{"compound": "Mg2IrP", "space_group": "P63/mmc", "method": "PBE", "density ρ [g/cm³]": 6.81, "energy relative to the most stable decomposition products [meV atom⁻¹]": 52, "cohesive energy [eV/atom]": 3.96, "total density of states (TDOS) at EF [per eV per atom]": 0.32}
{"compound": "Li2Si4O9", "space_group": "P42, no. 77", "method": "r2SCAN+rVV10", "density ρ [g/cm³]": 2.42, "cohesive energy [eV/atom]": 6.10}
{"compound": "CsNiO2", "space_group": "I-42d, no. 122", "method": "r2SCAN", "density ρ [g/cm³]": 5.30, "cohesive energy [eV/atom]": 3.99}
{"compound": "LiGe", "space_group": "I41/a, no. 88", "method": "r2SCAN", "density ρ [g/cm³]": 3.87, "energy relative to the most stable decomposition products [meV atom⁻¹]": -21, "cohesive energy [eV/atom]": 3.03, "total density of states (TDOS) at EF [per eV per atom]": 0.06, "observed": "density 3.75 g/cm³"}
{"compound": "ZrVF6", "space_group": "Fm-3m, no. 225", "method": "PBE", "density ρ [g/cm³]": 3.10, "energy relative to the most stable decomposition products [meV atom⁻¹]": -27, "cohesive energy [eV/atom]": 5.62}
{"compound": "AgHfF5", "space_group": "I-4, no. 82", "method": "PBEsol", "density ρ [g/cm³]": 4.65}
{"compound": "Cs2S3", "space_group": "Cmc21, no. 36", "method": "r2SCAN+rVV10", "density ρ [g/cm³]": 3.60, "energy relative to the most stable decomposition products [meV atom⁻¹]": -38, "cohesive energy [eV/atom]": 3.18, "observed": "density 3.47 g/cm³"}
{"compound": "Au2MnAl", "space_group": "Fm-3m, no. 225", "method": "PBE", "density ρ [g/cm³]": 12.12, "energy relative to the most stable decomposition products [meV atom⁻¹]": 12, "cohesive energy [eV/atom]": 3.60, "total density of states (TDOS) at EF [per eV per atom]": 0.42}
{"compound": "ScVSb", "space_group": "Cmcm, no. 63", "method": "r2SCAN+rVV10", "density ρ [g/cm³]": 5.72, "cohesive energy [eV/atom]": 4.64, "total density of states (TDOS) at EF [per eV per atom]": 0.486}
{"compound": "LiRh2Si2", "space_group": "P4/mbm, no. 127", "method": "PBE", "density ρ [g/cm³]": 6.55, "energy relative to the most stable decomposition products [meV atom⁻¹]": -44, "cohesive energy [eV/atom]": 5.19, "total density of states (TDOS) at EF [per eV per atom]": 0.24}
{"compound": "CsCrF6", "space_group": "R-3, no. 148", "method": "r2SCAN+U", "density ρ [g/cm³]": 3.70, "energy relative to the most stable decomposition products [meV atom⁻¹]": -65}
{"compound": "Rb2MgPb4", "space_group": "Cmc21, no. 36", "method": "PBE", "density ρ [g/cm³]": 5.48, "energy relative to the most stable decomposition products [meV atom⁻¹]": 20, "cohesive energy [eV/atom]": 2.26}
{"compound": "CrSb3O6", "space_group": "C2, no. 5", "method": "r2SCAN+U", "density ρ [g/cm³]": 6.41, "energy relative to the most stable decomposition products [meV atom⁻¹]": 306}
{"compound": "TmNiBeSi", "space_group": "Cmcm", "method": "PBE", "density ρ [g/cm³]": 7.35, "energy relative to the most stable decomposition products [meV atom⁻¹]": 118, "total density of states (TDOS) at EF [per eV per atom]": 0.48}
{"compound": "Mn2RuO6", "space_group": "P42/mnm, no. 136", "method": "r2SCAN+U", "density ρ [g/cm³]": 5.75, "energy relative to the most stable decomposition products [meV atom⁻¹]": -8, "total density of states (TDOS) at EF [per eV per atom]": 0.16}
{"compound": "TaRe2B6", "space_group": "R-3m", "method": "r2SCAN", "density ρ [g/cm³]": 12.27, "cohesive energy [eV/atom]": 7.20, "total density of states (TDOS) at EF [per eV per atom]": 0.19}
{"compound": "Li3GaF6", "space_group": "R3, no. 146", "method": "r2SCAN", "density ρ [g/cm³]": 3.53, "cohesive energy [eV/atom]": 4.38}
{"compound": "BaAu2", "space_group": "Pnma", "method": "PBE", "density ρ [g/cm³]": 9.31, "energy relative to the most stable decomposition products [meV atom⁻¹]": 147, "cohesive energy [eV/atom]": 3.27, "total density of states (TDOS) at EF [per eV per atom]": 0.11}
{"compound": "PtBrCl", "space_group": "Pmn21, no. 31", "method": "r2SCAN+rVV10", "density ρ [g/cm³]": 7.05, "energy relative to the most stable decomposition products [meV atom⁻¹]": 68, "cohesive energy [eV/atom]": 3.35}
{"compound": "gamma''-FeN", "method": "PBE", "density ρ [g/cm³]": 6.16, "energy relative to the most stable decomposition products [meV atom⁻¹]": -88, "cohesive energy [eV/atom]": 5.23, "total density of states (TDOS) at EF [per eV per atom]": 0.63}
{"compound": "Na2CoI4", "space_group": "I-42m, no. 121", "method": "r2SCAN", "density ρ [g/cm³]": 3.23, "energy relative to the most stable decomposition products [meV atom⁻¹]": 51, "cohesive energy [eV/atom]": 2.62}
{"compound": "Ta3W2Si3", "space_group": "P63/mcm", "method": "PBE", "density ρ [g/cm³]": 13.32, "energy relative to the most stable decomposition products [meV atom⁻¹]": 60, "cohesive energy [eV/atom]": 7.24, "total density of states (TDOS) at EF [per eV per atom]": 0.67}
{"compound": "Pr3Cu4Ge4", "space_group": "Immm", "method": "r2SCAN", "density ρ [g/cm³]": 7.63, "energy relative to the most stable decomposition products [meV atom⁻¹]": 30, "total density of states (TDOS) at EF [per eV per atom]": 0.23}
{"compound": "LaYNi3", "space_group": "R-3m, no. 166", "method": "PBE", "density ρ [g/cm³]": 6.39, "energy relative to the most stable decomposition products [meV atom⁻¹]": 73, "cohesive energy [eV/atom]": 4.86, "total density of states (TDOS) at EF [per eV per atom]": 1.28}
{"compound": "La(OH)3·H2O", "space_group": "Pmn21, no. 31", "method": "r2SCAN+D4", "density ρ [g/cm³]": 3.90}
{"compound": "AlI4", "space_group": "P21, no. 4", "method": "rev-vdW-DF2", "density ρ [g/cm³]": 4.12, "energy relative to the most stable decomposition products [meV atom⁻¹]": 42, "total density of states (TDOS) at EF [per eV per atom]": 0.22}
{"compound": "AcAgTe2", "space_group": "P-421m", "method": "r2SCAN+rVV10", "density ρ [g/cm³]": 6.80, "energy relative to the most stable decomposition products [meV atom⁻¹]": 130, "cohesive energy [eV/atom]": 4.14}
{"compound": "ordered HgSe0.5S0.5", "space_group": "P-4m2, no. 115", "method": "r2SCAN+rVV10", "density ρ [g/cm³]": 7.80, "energy relative to the most stable decomposition products [meV atom⁻¹]": 38, "cohesive energy [eV/atom]": 2.03, "total density of states (TDOS) at EF [per eV per atom]": 0.01}
{"compound": "Li2TiAg2", "space_group": "P4/nmm, no. 129", "method": "r2SCAN", "density ρ [g/cm³]": 5.57, "energy relative to the most stable decomposition products [meV atom⁻¹]": 24, "cohesive energy [eV/atom]": 2.82, "total density of states (TDOS) at EF [per eV per atom]": 0.43}
{"compound": "MgGa2As3H3Se", "space_group": "Cmc21, no. 36", "method": "r2SCAN", "density ρ [g/cm³]": 3.81, "energy relative to the most stable decomposition products [meV atom⁻¹]": 135, "cohesive energy [eV/atom]": 2.89}
{"compound": "Cs2GeI4Br2", "space_group": "Imm2, no. 44", "method": "r2SCAN", "density ρ [g/cm³]": 4.47, "energy relative to the most stable decomposition products [meV atom⁻¹]": 43, "cohesive energy [eV/atom]": 2.48}
{"compound": "ScOI", "space_group": "P4/nmm, no. 129", "method": "r2SCAN+D4", "density ρ [g/cm³]": 4.94}